Computed values

- LuHCl (R3̄m): r²SCAN+rVV10 colour CIELAB (L*) 60, colour CIELAB (a*) -5, colour CIELAB (b*) -2, colour CIELAB (C*) 5
- Cmc21 Mg2PN3(100) on Pnma NdRhO3(011): r²SCAN+rVV10 work of separation 2.55 J/m², shortest distance across 1.97 Å, interface dipole -1.03 eV
- Ti₃GaC (Pmmm): r2SCAN electrons per atom (filled shells, Ti 3d) 2.8, band centre from the Fermi level (filled shells, Ti 3d) -2.07 eV, electrons per atom (filled shells, Ga 4s) 1.2, band centre from the Fermi level (filled shells, Ga 4s) -6.71 eV, electrons per atom (filled shells, Ga 4p) 2.6, band centre from the Fermi level (filled shells, Ga 4p) -2.55 eV
- Ra2NdPtO6 (Fm-3m): HSE06 (remark: 4f levels left out) calculated gap of one spin 4.17 eV
- MoS₂/ZrS₃ van der Waals heterostructure: r²SCAN+rVV10 with HSE06 band edges electron barrier from the lower sheet into the upper 0.437 eV
- Sr₆CaHf(BO₃)₆ (R3̄), beryllium incorporated on the boron sublattice: r²SCAN with HSE06 band edges transition level above valence band (+1/0) 1.29 eV, transition level below conduction band (+1/0) 5.17 eV, transition level above valence band (0/-1) 1.43 eV, transition level below conduction band (0/-1) 5.03 eV
- C₁₈H₁₆CoN₁₄O₂ (P1̄): r²SCAN+rVV10 shifted to the HSE06 gap refractive index at long wavelengths 1.73, electronic permittivity 3.00, refractive index at 589 nm 1.76, birefringence at long wavelengths 0.324, birefringence at 589 nm 0.344, Abbe number 39
- LiBa₂ReN₄ (P2₁/m), technetium incorporated on the rhenium sublattice, site fraction 1/4: r2SCAN (remark: doubtful: two programs disagree under PBEsol) substitution energy 0.87 eV
- AgCoRhF₆ (P312): r²SCAN+U and HSE06 largest shear thickness coupling k2 0.6 %, largest clamped film e31f 0.12 C/m², largest harvesting figure 0.32 GPa
- BaCaMgTe₃ (Cmcm): HSE06+SOC undoped carriers of each sign (900 K) 2.7e+14 per cm³
- Zr₄Rh₃Ir (I4/mmm): r2SCAN unscreened plasma energy of free electrons 5.83 eV, lowest plasmon 11.55 eV, plasmonic quality −ε1/ε2 at 633 nm 0.33, sunlight absorbed by an opaque piece 39 %, daylight through a 10 nm film 44 %, width of hyperbolic range 0.00 eV
- CaTi2O5 (Pbam), Ca on Ti's site, site 4h at 0.12 0.64 0.5, in the growth that favours it most: r²SCAN with HSE06 band edges formation energy with Fermi level at valence band top (charge +1) 3.54 eV, formation energy with Fermi level at valence band top (charge 0) 4.66 eV, formation energy with Fermi level at valence band top (charge -1) 5.68 eV, formation energy with Fermi level at valence band top (charge -2) 7.09 eV
- Ca₂MgPd₂ (Immm): r2SCAN shear modulus 26 GPa, Young's modulus 68 GPa
- Zr₃Pd₂Pt (P2₁/m): r2SCAN interband ε2 (3 eV) 12, interband ε2 (5 eV) 10
- ordered Cs₀.₅Li₀.₅HgBr₃ (R3̄): HSE06 calculated least direct gap 3.21 eV, calculated band gap with spin-orbit coupling 3.05 eV, calculated least direct gap with spin-orbit coupling 3.06 eV
- TaMo7 (Immm): r2SCAN nearest neighbours (Mo–Mo) 2.70 Å, nearest neighbours (Ta–Mo) 2.74 Å